When Sr2PtAu (space group P4/mmm, no. 123) is calculated with PBEsol, the volume of the conventional unit cell (4 atoms) is 100.3 Å³.
When Ba4Nb2O9 (space group P321, no. 150) is calculated with r2SCAN, the volume of the conventional unit cell (45 atoms) is 777.1 Å³ and the volume per atom is 17.27 Å³.
We ran PBE+D3(BJ) on zinc-blende AlP and found that its volume of the conventional unit cell (Z = 4) is 164.0 Å³.
When cubic TiO is calculated with MACE-MPA-0 (machine-learned potential), the volume of the conventional unit cell is 77.29 Å³ and the number of atoms in the cell is 8.
When Sc2O2Se (space group P-3m1) is calculated with PET-MAD-S 1.6 (machine-learned potential), the volume of the conventional unit cell (Z = 1) is 71.68 Å³ and the volume per atom is 14.34 Å³.
We ran HSE06 on Hg2SO4 (space group P2/c, no. 13) and found that its volume of the conventional unit cell is 248.1 Å³ and its number of formula units Z is 2.
When HfZr3O8 (space group R-3m) is calculated with PBE, the volume of the conventional unit cell (hexagonal axes) is 400.4 Å³ and the number of formula units Z is 3.
We ran LDA on simple cubic Bi (space group Pm-3m, no. 221) and found that its volume of the conventional unit cell (1 atom) is 32.82 Å³.
When V10Sn3Si3 (space group P-62m, no. 189) is calculated with SevenNet-0 (machine-learned potential), the volume of the conventional unit cell is 243.0 Å³ and the number of formula units Z is 1.
When Mn2Be17 (space group R-3m, no. 166) is calculated with r2SCAN, the volume of the conventional unit cell (hexagonal axes) is 481.1 Å³, the number of atoms in the cell is 57 and the volume per atom is 8.440 Å³.
We ran HSE06+D3 on 1T-HfS2 and found that its volume of the conventional unit cell is 63.87 Å³ and its number of formula units Z is 1.
When Pd2Tl3 (space group P-3m1) is calculated with r2SCAN+D3(BJ), the volume of the conventional unit cell is 109.0 Å³ and the number of atoms in the cell is 5.
When TiBr2I (space group Cmcm) is calculated with rev-vdW-DF2, the volume of the conventional unit cell (Z = 4) is 484.2 Å³.
We ran r2SCAN on CaFe4B4 (space group P42/n) and found that its volume of the conventional unit cell is 190.4 Å³ and its number of atoms in the cell is 18.
We ran r2SCAN+rVV10 on CsLiCl2 (space group C2/c, no. 15) and found that its volume of the conventional unit cell is 924.8 Å³ and its number of formula units Z is 8.
We ran r2SCAN on PbGeF6 (space group P-1, no. 2) and found that its volume of the conventional unit cell (16 atoms) is 204.0 Å³.
We ran PET-OMat-S (machine-learned potential) on GaAlSb2 (space group P3m1, no. 156) and found that its volume of the conventional unit cell is 120.6 Å³ and its number of atoms in the cell is 4.
When Zn2Cd4Se3Te3 (space group P3m1) is calculated with PBEsol, the volume of the conventional unit cell is 349.4 Å³ and the number of formula units Z is 1.
When Ru5Ir (space group Amm2, no. 38) is calculated with PBEsol, the volume of the conventional unit cell is 161.2 Å³, the number of formula units Z is 2 and the volume per atom is 13.43 Å³.
When VNbO4 (space group F222, no. 22) is calculated with PBE, the volume of the conventional unit cell is 297.5 Å³ and the number of formula units Z is 4.
When Mg2SeS (space group Pnma, no. 62) is calculated with r2SCAN, the volume of the conventional unit cell is 393.1 Å³ and the number of atoms in the cell is 16.
We ran r2SCAN on tetragonal PdO (space group P42/mmc, no. 131) and found that its volume of the conventional unit cell is 50.15 Å³, its number of atoms in the cell is 4 and its volume per atom is 12.54 Å³.
We ran PBEsol on B20 CrGe (space group P213, no. 198) and found that its volume of the conventional unit cell (8 atoms) is 103.8 Å³ and its volume per atom is 12.98 Å³.
We ran r2SCAN on Nb2Cr3Co (space group R-3m) and found that its volume of the conventional unit cell (hexagonal axes) is 240.9 Å³ and its number of atoms in the cell is 18.
We ran r2SCAN on HfCoH2 (space group Cmcm) and found that its volume of the conventional unit cell is 148.2 Å³ and its number of formula units Z is 4.
We ran optB88-vdW on MgZn2S3 (space group Cm, no. 8) and found that its volume of the conventional unit cell is 514.7 Å³ and its number of atoms in the cell is 24.
When Ag2Au7 (space group P-31m) is calculated with r2SCAN, the volume of the conventional unit cell (9 atoms) is 157.1 Å³.
We ran PET-OMat-S (machine-learned potential) on Sn3Ge2C (space group P3m1, no. 156) and found that its volume of the conventional unit cell (6 atoms) is 143.5 Å³ and its volume per atom is 23.92 Å³.
We ran r2SCAN on Ti4MoWC4 (space group Pm) and found that its volume of the conventional unit cell (10 atoms) is 116.1 Å³.
We ran MACE-MPA-0 (machine-learned potential) on Ag3Cu2NiSn2 (space group Pmm2) and found that its volume of the conventional unit cell is 134.1 Å³, its number of atoms in the cell is 8 and its volume per atom is 16.76 Å³.
When ScAsS4 (space group I-4, no. 82) is calculated with r2SCAN, the volume of the conventional unit cell (Z = 2) is 314.3 Å³.
When FeTi2S2Se2 (space group C2/m, no. 12) is calculated with GFN1-xTB (tight binding) (remark: doubtful: it relaxed to a cell whose proportions differ from the given one's by over 8%), the volume of the conventional unit cell (Z = 2) is 225.7 Å³.